1. Zn2VN3 in Cmc21: a model fitted to full electron-phonon transport (PBEsol, on bands fitted to HSE06's) best power factor with electrons, as a mean over directions, by a model fitted to full matrix elements 9.7 μW/(cm K²)
2. Y2Te3 in Immm: a model fitted to full electron-phonon transport (PBEsol, on bands fitted to HSE06's) best power factor with electrons, as a mean over directions, by a model fitted to full matrix elements 8.0 μW/(cm K²)
3. BaHgO2 in R-3m: a model fitted to full electron-phonon transport (PBEsol, on bands fitted to HSE06's) (remark: not converged) best power factor with electrons, as a mean over directions, by a model fitted to full matrix elements 6.1 μW/(cm K²)